When the VB/Ga2AsSb(001) metal-semiconductor junction is calculated with r2SCAN meta-GGA, the interface energy is 2.12 J/m^2.
We ran r2SCAN meta-GGA on the Ni3Ge/Ge(111) metal-semiconductor junction and found that its interface energy is 0.78 J/m^2.
When the Ru/diamond(110) metal-semiconductor junction is calculated with r2SCAN meta-GGA, the interface energy is 4.22 J/m^2.
When Er3Si5 on BeTe(110) is calculated with r2SCAN meta-GGA, the interface energy is -0.02 J/m^2.
When the Hf5Si3/4H-SiC(000-1) metal-semiconductor junction is calculated with r2SCAN meta-GGA, the interface energy is 1.71 J/m^2.
When RhSi on BAs(110) is calculated with r2SCAN meta-GGA, the interface energy is 1.67 J/m^2.
We ran r2SCAN meta-GGA on Mo on GaP(110) and found that its interface energy is 1.17 J/m^2.
When the Cr3Ge/Ge(110) metal-semiconductor junction is calculated with r2SCAN meta-GGA, the interface energy is 1.59 J/m^2.